Calculated properties

Q: What does r2SCAN give for the Ni3Al/β-Ga2O3(001) interface?
A: The interface energy is 0.51 J/m².

Q: What does r2SCAN give for the Y5Si3/Si(001) interface, with Se segregation?
A: The interface energy is -0.34 J/m².

Q: What does r2SCAN give for the Ni2Si/H-terminated diamond(001) interface?
A: The interface energy is 2.09 J/m².

Q: What does r2SCAN give for the Ti5Si3/Si(001) interface, with Ca segregation?
A: The interface energy is 0.70 J/m².

Q: What does r2SCAN give for the Tm/In2AsP(001) interface?
A: The interface energy is -2.81 J/m².

Task: estimate the r2SCAN result for TiB2 on β-Ga2O3(100).
Answer: interface energy -0.48 J/m²

Task: estimate the r2SCAN result for the HfSi2/Si(110) interface, with Se segregation.
Answer: interface energy 0.95 J/m²

Task: estimate the r2SCAN result for the Lu3Si5/diamond(001) interface.
Answer: interface energy 3.44 J/m²

Task: estimate the r2SCAN result for the Cr3Ga/3C-SiC(110) interface.
Answer: interface energy 2.62 J/m²